DFT results

crystal	symmetry	theory	result
Ge$_{5}$Sn$_{3}$	P3m1	GFN1-xTB (tight binding)	conventional cell volume 218.8 Å³; number of formula units Z 1; volume per atom 27.35 Å³
TiCr3N4	Pm-3m	AM05	conventional cell volume 69.75 Å³; number of formula units Z 1